First-principles data

Task: estimate the r2SCAN+rVV10 result for non-crystalline indium-phosphorus-tellurium (16 at.% In, 12 at.% P and 72 at.% Te) (remark: a learned potential made the glass).
Answer: phonon entropy Sph (T = 300 K) 5.72 k_B per atom and ZPE 20.9 meV atom⁻¹

Task: estimate the r2SCAN meta-GGA result for Y5Rh2Cu (I4/mcm).
Answer: formation energy relative to the convex hull 46 meV atom⁻¹, cohesion energy 4.94 eV per atom, density of states at the Fermi energy 0.64 per eV per atom, band-structure Sommerfeld coefficient γ_band 12.00 mJ/(mol K²) and crystallographic density Dx 6.14 g/cm3

Task: estimate the PBEsol+DMFT result for V2Pt (Fmmm).
Answer: Sommerfeld parameter γ 12.948 mJ/(mol K²)

Task: estimate the r2SCAN meta-GGA result for Hf2Co2Zn3 (C2/m).
Answer: formation energy relative to the convex hull 66 meV atom⁻¹, cohesion energy 4.01 eV per atom, density of states at the Fermi energy 0.50 per eV per atom, band-structure Sommerfeld coefficient γ_band 8.26 mJ/(mol K²), crystallographic density Dx 10.55 g/cm3 and heat of formation with spin-orbit effects included -0.210 eV per atom

Q: What does PBEsol+DMFT give for TaTiN2 (P-62m)?
A: The Sommerfeld parameter γ is 7.048 mJ/(mol K²).

Task: estimate the PBEsol+DMFT result for TaFeAs (P-62m).
Answer: Sommerfeld parameter γ 19.245 mJ/(mol K²)

Q: What does r2SCAN meta-GGA give for Ni12Cu2Si7 (P-6)?
A: The formation energy relative to the convex hull is 26 meV atom⁻¹, the cohesion energy is 5.03 eV per atom, the density of states at the Fermi energy is 0.33 per eV per atom, the band-structure Sommerfeld coefficient γ_band is 16.2 mJ/(mol K²) and the crystallographic density Dx is 7.43 g/cm3.

Q: What does r2SCAN+rVV10 give for Zn(NH3)CO3 (Pna21)?
A: The vib. entropy (50 K) is 16.2 J/(mol K), the vib. entropy (100 K) is 45.0 J/(mol K), the vib. entropy (200 K) is 96.3 J/(mol K), the vib. entropy (298 K) is 137.7 J/(mol K), the vib. entropy (600 K) is 233.1 J/(mol K) and the vib. entropy (1000 K) is 321.3 J/(mol K).

Q: What does r2SCAN meta-GGA give for Pd2AuAl (P4/mmm)?
A: The formation energy relative to the convex hull is 0.0 meV atom⁻¹, the cohesion energy is 4.44 eV per atom, the density of states at the Fermi energy is 0.30 per eV per atom, the band-structure Sommerfeld coefficient γ_band is 2.88 mJ/(mol K²), the crystallographic density Dx is 11.99 g/cm3 and the heat of formation with spin-orbit effects included is -0.631 eV per atom.

Task: estimate the r2SCAN meta-GGA result for Nb2VW3Mo6 (Immm).
Answer: formation energy relative to the convex hull 39 meV atom⁻¹, cohesion energy 6.34 eV per atom, density of states at the Fermi energy 0.44 per eV per atom, band-structure Sommerfeld coefficient γ_band 12.4 mJ/(mol K²), crystallographic density Dx 11.92 g/cm3 and heat of formation with spin-orbit effects included -0.062 eV per atom

Q: What does PBEsol+DMFT give for dicobalt boride (Co2B) (I4/mcm)?
A: The Sommerfeld parameter γ is 31.89 mJ/(mol K²).
Experimentally, Co2B (I4/mcm) has a Sommerfeld coefficient of 13.401 mJ/(mol K²).

Task: estimate the PBEsol+DMFT result for MoAl2Cu (Pmmm).
Answer: Sommerfeld parameter γ 5.728 mJ/(mol K²)

Task: estimate the r2SCAN+rVV10 result for non-crystalline Si-B-Zr-O (cation ratio Si:B:Zr = 55:36:9) (remark: a learned potential made the glass).
Answer: phonon entropy Sph (T = 300 K) 1.76 k_B per atom and ZPE 109 meV atom⁻¹

Q: What does PBEsol+DMFT give for Co2Cu4Al (Cm)?
A: The Sommerfeld parameter γ is 36.974 mJ/(mol K²).

Task: estimate the r2SCAN meta-GGA result for Cu6MgOF11 (P1).
Answer: formation energy relative to the convex hull 72 meV atom⁻¹, cohesion energy 3.90 eV per atom, density of states at the Fermi energy 0.29 per eV per atom, band-structure Sommerfeld coefficient γ_band 12.9 mJ/(mol K²) and crystallographic density Dx 4.68 g/cm3

Task: estimate the r2SCAN meta-GGA result for ThRe4P2 (Cmmm).
Answer: formation energy relative to the convex hull 0.0 meV atom⁻¹, cohesion energy 6.77 eV per atom, density of states at the Fermi energy 0.27 per eV per atom, band-structure Sommerfeld coefficient γ_band 4.55 mJ/(mol K²), crystallographic density Dx 15.16 g/cm3 and heat of formation with spin-orbit effects included -0.615 eV per atom

Task: estimate the PBEsol+DMFT result for NbRuNiCu (Pmmm).
Answer: Sommerfeld parameter γ 2.192 mJ/(mol K²)

Task: estimate the PBEsol+DMFT result for Ni6AgBi (P4/mmm).
Answer: Sommerfeld parameter γ 60.032 mJ/(mol K²)

Q: What does r2SCAN, harmonic, at constant volume give for Zn2InAsN4 (I-42m)?
A: The harmonic phonon specific heat Cph at 298 K using the r2SCAN functional is 146.4 J/(mol K).

Task: estimate the r2SCAN meta-GGA result for YNi2Cu (R-3m).
Answer: formation energy relative to the convex hull 4 meV atom⁻¹, cohesion energy 4.65 eV per atom, density of states at the Fermi energy 0.51 per eV per atom, band-structure Sommerfeld coefficient γ_band 4.76 mJ/(mol K²) and crystallographic density Dx 7.73 g/cm3

Task: estimate the PBEsol+DMFT result for TaCrB4 (P6/mmm).
Answer: Sommerfeld parameter γ 15.264 mJ/(mol K²)

Task: estimate the r2SCAN meta-GGA result for CaMgZn (P21/c).
Answer: formation energy relative to the convex hull 25 meV atom⁻¹, cohesion energy 1.95 eV per atom, density of states at the Fermi energy 0.59 per eV per atom, band-structure Sommerfeld coefficient γ_band 4.14 mJ/(mol K²) and crystallographic density Dx 2.89 g/cm3

Task: estimate the PBEsol+DMFT result for La2Co2PbSi (P4mm) (in the unit cell of La2Co2GeSi).
Answer: Sommerfeld parameter γ 26.892 mJ/(mol K²)

Q: What does r2SCAN meta-GGA give for MgPt15Zn4 (P4/mmm)?
A: The formation energy relative to the convex hull is 0.0 meV atom⁻¹, the cohesion energy is 5.06 eV per atom, the density of states at the Fermi energy is 0.91 per eV per atom, the band-structure Sommerfeld coefficient γ_band is 42.8 mJ/(mol K²), the crystallographic density Dx is 17.96 g/cm3 and the heat of formation with spin-orbit effects included is -0.391 eV per atom.

Task: estimate the r2SCAN+rVV10 result for Ba2Ca2As2O (I4/mmm).
Answer: vib. entropy (50 K) 31.5 J/(mol K), vib. entropy (100 K) 93.8 J/(mol K), vib. entropy (200 K) 189.0 J/(mol K), vib. entropy (298 K) 252.0 J/(mol K), vib. entropy (600 K) 370.3 J/(mol K) and vib. entropy (1000 K) 458.5 J/(mol K)

Task: estimate the r2SCAN meta-GGA result for half-Heusler ZrCoSb (F-43m).
Answer: molar heat capacity at constant volume at 50 K 14.7 J/(mol K), molar heat capacity at constant volume at 100 K 43.2 J/(mol K), molar heat capacity at constant volume at 200 K 64.2 J/(mol K), molar heat capacity at constant volume at 298 K 69.6 J/(mol K), molar heat capacity at constant volume at 600 K 73.5 J/(mol K) and molar heat capacity at constant volume at 1000 K 74.4 J/(mol K)

Q: What does r2SCAN meta-GGA give for YHfCo4 (F-43m)?
A: The formation energy relative to the convex hull is 98 meV atom⁻¹, the cohesion energy is 5.03 eV per atom, the density of states at the Fermi energy is 0.81 per eV per atom, the band-structure Sommerfeld coefficient γ_band is 11.40 mJ/(mol K²), the crystallographic density Dx is 9.65 g/cm3 and the heat of formation with spin-orbit effects included is -0.131 eV per atom.

Q: What does r2SCAN+rVV10 give for Ba2Y3Se6 (C2/m)?
A: The formation energy relative to the convex hull is 31 meV atom⁻¹, the cohesion energy is 5.32 eV per atom, the density of states at the Fermi energy is 0.27 per eV per atom, the band-structure Sommerfeld coefficient γ_band is 6.9 mJ/(mol K²) and the crystallographic density Dx is 5.01 g/cm3.

Q: What does PBEsol+DMFT give for Y2Ru2Ga (Immm)?
A: The Sommerfeld parameter γ is 11.485 mJ/(mol K²).

Task: estimate the r2SCAN meta-GGA result for Ba2MgPd4Sb3 (P-4m2).
Answer: formation energy relative to the convex hull 19 meV atom⁻¹, cohesion energy 3.85 eV per atom, density of states at the Fermi energy 0.48 per eV per atom, band-structure Sommerfeld coefficient γ_band 11.3 mJ/(mol K²), crystallographic density Dx 7.53 g/cm3 and heat of formation with spin-orbit effects included -0.865 eV per atom

Q: What does r2SCAN meta-GGA give for Pt4Sb (Imma)?
A: The formation energy relative to the convex hull is 114 meV atom⁻¹, the cohesion energy is 5.15 eV per atom, the density of states at the Fermi energy is 0.50 per eV per atom, the band-structure Sommerfeld coefficient γ_band is 5.90 mJ/(mol K²), the crystallographic density Dx is 17.83 g/cm3 and the heat of formation with spin-orbit effects included is -0.058 eV per atom.

Q: What does r2SCAN meta-GGA give for LuNiC2 (Amm2)?
A: The formation energy relative to the convex hull is 0.0 meV atom⁻¹, the cohesion energy is 6.47 eV per atom, the density of states at the Fermi energy is 0.22 per eV per atom, the band-structure Sommerfeld coefficient γ_band is 2.12 mJ/(mol K²) and the crystallographic density Dx is 9.37 g/cm3.